{"formula": "LaNiAl9", "sg": "P6_3/mmc", "xc": "r2SCAN meta-GGA", "elastic stiffness C11 [GPa]": 110, "elastic stiffness C12 [GPa]": 72.6, "elastic stiffness C13 [GPa]": 63.0, "elastic stiffness C33 [GPa]": 180, "elastic stiffness C44 [GPa]": 50.7}
{"formula": "BaPt2Si2", "sg": "C2/c", "xc": "r2SCAN meta-GGA", "elastic stiffness C46 [GPa]": 4.0}